DFT results

compound, symmetry, method, result
ScO2, C2/m, a fit to the RPA's screening (on r2SCAN's bands), screening parameter μ 1.50 Å⁻¹
rhombohedral CaCl8In3Na3, R-3m, r2SCAN+rVV10, cell volume per atom 27.6 Å3/atom